DFT results

We ran PBEsol+DMFT on FePtP2 [#11] (at the lattice parameters of RuFeP2) and found that its electronic heat capacity coefficient is 6.620 mJ/(mol K²).

When In2CuAg2Co [#156] is calculated with PBEsol+DMFT, the electronic heat capacity coefficient is 60.84 mJ/(mol K²).

When MgCo2BiO6 [R3] (-3% biaxial strain in the (0001) plane) is calculated with PBEsol+DMFT, the electronic heat capacity coefficient is 12.76 mJ/(mol K²).

We ran PBEsol+DMFT on NbSi2 [#63] and found that its electronic heat capacity coefficient is 3.192 mJ/(mol K²). When NbSi2 (P6222) is measured, the Sommerfeld coefficient is 3.45 mJ/(mol K²) (low-temperature specific heat).

When a freestanding sheet of BiNiZr [#63] (1L nanosheet) is calculated with PBEsol+DMFT, the electronic heat capacity coefficient is 3.504 mJ/(mol K²).

When W2Co3Al3 [P4mm] is calculated with PBEsol+DMFT, the electronic heat capacity coefficient is 17.264 mJ/(mol K²).

When MoTa7 [#123] is calculated with PBEsol+DMFT, the electronic heat capacity coefficient is 22.000 mJ/(mol K²).

We ran PBEsol+DMFT on Ga2Cu4NbSc [#123] and found that its electronic heat capacity coefficient is 19.416 mJ/(mol K²).

When B20 CoSi [P213] is calculated with PBEsol+DMFT, the electronic heat capacity coefficient is 0.974 mJ/(mol K²). In the lab, it shows a Sommerfeld coefficient of 1.1 mJ/(mol K²) (B20).

When Fe2Mn5 [#15] is calculated with PBEsol+DMFT, the electronic heat capacity coefficient is 26.033 mJ/(mol K²).

When VSe2 [P63/mmc] (on the lattice of VS2) is calculated with PBEsol+DMFT, the electronic heat capacity coefficient is 13.191 mJ/(mol K²).

We ran PBEsol+DMFT on Co4PtNi2 [Cm] and found that its electronic heat capacity coefficient is 132.51 mJ/(mol K²).

When the (11-20) surface of Ru2CoAg [P3m1] (4.0 Å film) is calculated with PBEsol+DMFT, the electronic heat capacity coefficient is 77.16 mJ/(mol K²).

We ran PBEsol+DMFT on NiCo3 [#194] and found that its electronic heat capacity coefficient is 85.00 mJ/(mol K²).

We ran PBEsol+DMFT on Y2Ni2Te [P-6m2] (-1% biaxial strain in the (0001) plane) and found that its electronic heat capacity coefficient is 15.435 mJ/(mol K²).

When Co2ZrLaGe2 [#164] is calculated with PBEsol+DMFT, the electronic heat capacity coefficient is 12.786 mJ/(mol K²).

We ran PBEsol+DMFT on Cd2Co2AuRhTa2 [#115] (biaxial ε∥ = +1%, (110) plane) and found that its electronic heat capacity coefficient is 33.096 mJ/(mol K²).

When Sc6MoAs2 [P-62m] is calculated with PBEsol+DMFT, the electronic heat capacity coefficient is 11.907 mJ/(mol K²).

We ran PBEsol+DMFT on Fe2Hf [#227] (at the lattice parameters of HfMo2) and found that its electronic heat capacity coefficient is 66.63 mJ/(mol K²).

We ran PBEsol+DMFT on Ti3Ta2N5 [#187] and found that its electronic heat capacity coefficient is 25.63 mJ/(mol K²).

When RhMgN [#131] is calculated with PBEsol+DMFT, the electronic heat capacity coefficient is 2.886 mJ/(mol K²).

We ran PBEsol+DMFT on Rh2Co4AlGa5 [I4/mmm] and found that its electronic heat capacity coefficient is 24.22 mJ/(mol K²).

We ran PBEsol+DMFT on NiCo2Ir12 [#87] (biaxial ε∥ = -0.8%, (001) plane) and found that its electronic heat capacity coefficient is 61.06 mJ/(mol K²).

When the (0001) surface of Ni3In [P63/mmc] (10.4 Å film) is calculated with PBEsol+DMFT, the electronic heat capacity coefficient is 39.008 mJ/(mol K²).

When CuCo6 [#12] is calculated with PBEsol+DMFT, the electronic heat capacity coefficient is 105.70 mJ/(mol K²).

When Sn2Au3AgPd6 [#8] is calculated with PBEsol+DMFT, the electronic heat capacity coefficient is 8.10 mJ/(mol K²).

When RhFe2Zr3 [#123] is calculated with PBEsol+DMFT, the electronic heat capacity coefficient is 23.958 mJ/(mol K²).

We ran PBEsol+DMFT on SnAlV2Ta2 [#12] and found that its electronic heat capacity coefficient is 12.288 mJ/(mol K²).

When NbWMo [C2/m] (at 16 GPa) is calculated with PBEsol+DMFT, the electronic heat capacity coefficient is 3.489 mJ/(mol K²).

We ran PBEsol+DMFT on PbNi3 [#221] and found that its electronic heat capacity coefficient is 9.480 mJ/(mol K²).

When Ag3NiCo2 [#156] (biaxial ε∥ = -1%, (0001) plane) is calculated with PBEsol+DMFT, the electronic heat capacity coefficient is 82.62 mJ/(mol K²).

We ran PBEsol+DMFT on Ru3W [#139] and found that its electronic heat capacity coefficient is 8.952 mJ/(mol K²).